Calculated properties

According to PET-OMat-S (machine-learned potential), CoRhAs in P-62m has a cell volume V (Z = 3) of 125.6 Å³.
At the HSE06 level, CaN6 in P21/m shows a unit-cell volume of 191.8 Å³, a number of atoms in the cell of 14 and a volume per atom of 13.70 Å³.
According to OFR2, hcp Ho has a unit cell volume of 61.16 Å³, a number of atoms in the cell of 2 and a volume per atom of 30.58 Å³.
At the r²SCAN+rVV10 level, ternary skutterudite Rh2Ge3Se3 in R-3 shows a unit-cell volume (hexagonal axes, 96 atoms) of 1881 Å³.
At the MACE-MPA-0 (machine-learned potential) level, TiSnGeSiO8 in P1 shows a cell volume V (12 atoms) of 227.8 Å³.
According to r²SCAN, Tl2Ho4O9 in C2/m has a unit cell volume of 407.7 Å³, a number of atoms in the cell of 30 and a volume per atom of 13.59 Å³.
At the GGA-PBEsol level, Ti2CSi in Imm2 shows a unit cell volume (8 atoms) of 96.27 Å³.
According to HSE06, tetragonal Cu2CdGeSe4 has a cell volume V of 374.1 Å³, a number of formula units Z of 2 and a volume per atom of 23.38 Å³.